First-principles data

AgMn4O8 in R-3m | PBEsol | unit cell volume (hexagonal axes, Z = 3): 472.5 Å³
PdSi3P4 in I-42m | SevenNet-l3i5 (machine-learned potential) | unit cell volume (16 atoms): 299.3 Å³
Rb2KVO8 in I-42m | PBEsol | unit cell volume (24 atoms): 364.2 Å³
La(SH)2Cl in P2_1/m | r2SCAN+rVV10 | unit cell volume (Z = 2): 230.8 Å³
C15b HfNi5 | r2SCAN | unit cell volume (Z = 4): 289.0 Å³ | volume per atom: 12.04 Å³
VTeSe in P2/m | r2SCAN+D3(BJ) | unit cell volume: 138.9 Å³ | number of formula units Z: 2
Ni5Pd in P4/mmm | r2SCAN | unit cell volume (6 atoms): 68.06 Å³ | volume per atom: 11.34 Å³
Ca4Ag3 in R-3m | r2SCAN | unit cell volume (hexagonal axes): 595.4 Å³ | number of formula units Z: 3 | volume per atom: 28.35 Å³
InAsSe in Pnma | r2SCAN+rVV10 | unit cell volume: 321.2 Å³ | number of formula units Z: 4
La2Ru2GeSi in P4mm | MS-PBEl | unit cell volume: 130.7 Å³ | number of atoms in the cell: 6
CaSe2 in I4/mmm | r2SCAN | unit cell volume: 165.7 Å³ | number of atoms in the cell: 6
CuAg3Zn4 in P4/mmm | r2SCAN | unit cell volume (8 atoms): 117.9 Å³
CaSbBr in Fmmm | PBE | unit cell volume (Z = 8): 719.3 Å³
Ni3PtZn4 in P4/mmm | r2SCAN | unit cell volume: 97.92 Å³ | number of atoms in the cell: 8
Ag6NbCl12 in R-3 | r2SCAN+rVV10 | unit cell volume (hexagonal axes, Z = 3): 1332 Å³ | volume per atom: 23.37 Å³
Sc3As2Se in C2/c | r2SCAN | unit cell volume: 492.9 Å³ | number of atoms in the cell: 24
Er2CdS4 spinel | vdW-DF3-opt2 | unit cell volume (56 atoms): 1373 Å³
Sr2MnRuGe2 in P4/nmm | r2SCAN | unit cell volume (Z = 2): 283.1 Å³
Al2MnCu in P4/mmm | PET-OMat-S (machine-learned potential) | unit cell volume (4 atoms): 52.83 Å³ | volume per atom: 13.21 Å³
TaCo2Ni in P4/mmm | MACE-MPA-0 (machine-learned potential) | unit cell volume (4 atoms): 48.95 Å³ | volume per atom: 12.24 Å³
Ba2AuAl7 in P4mm | r2SCAN | unit cell volume (10 atoms): 232.3 Å³
NbWS4 in P-6m2 | vdW-DF2 | unit cell volume (Z = 1): 125.7 Å³
AlB7As8 in Imm2 | GFN1-xTB (tight binding) (remark: doubtful: it relaxed to a cell whose proportions differ from the given one's by over 8%) | unit cell volume: 512.1 Å³ | number of formula units Z: 2
ZrMnCu2 in P4mm | PET-OMat-S (machine-learned potential) | unit cell volume: 182.9 Å³ | number of formula units Z: 3